When the (100) m-LaVO4 surface is calculated with DFT-r2SCAN, the surface energy σ is 0.57 J m⁻².

When a (010)-oriented surface of zirconium iridium platinum silicide Zr2IrPtSi2 (Pmn2_1) (film thickness 13.1 Å) is calculated with DFT-PBEsol, the surface energy σ is 2.61 J m⁻².

When the (110) surface of TeSeO4 (Ima2) is calculated with DFT-r2SCAN, the surface energy σ is 0.37 J m⁻².

When a (010)-oriented surface of gallium tin selenide Ga4SnSe7 (Pc) is calculated with r2SCAN+rVV10, the surface energy σ is 0.35 J m⁻².

We ran DFT-r2SCAN on the (110) intermetallic Mg3Sc4Al surface (P4/mmm) (film thickness 4.9 Å) and found that its surface energy σ is 1.19 J m⁻².

We ran r2SCAN+U on the (10-10) Fe2(SeO3)3 surface (P6_3/m) (top layer O, then Se and 2 O) and found that its surface energy σ is 0.41 J m⁻².

When the (001) intermetallic PrSn2 surface (Cmmm) (top layer half a layer of Sn, then Pr2Sn) is calculated with DFT-r2SCAN, the surface energy σ is 0.99 J m⁻².

We ran DFT-r2SCAN on the (11-21) surface of MgNi3Rh3P4 (P-6m2) (no spin) and found that its surface energy σ is 1.41 J m⁻².

When the (0001) surface of Pt7Ag2 (P-31m) (13.8 Å film) is calculated with EAM (force field), the surface energy σ is 2.57 J m⁻².

When a (100)-oriented surface of barium iridium germanide BaIrGe3 (I4mm) is calculated with DFT-r2SCAN, the surface energy σ is 0.86 J m⁻².

We ran DFT-r2SCAN on a (001)-oriented surface of molybdenum carbide Mo12C (P4/nmm) and found that its surface energy σ is 1.94 J m⁻².

We ran DFT-r2SCAN on the (100) surface of ZnAs2O4 (P42/mbc) and found that its surface energy σ is 0.34 J m⁻².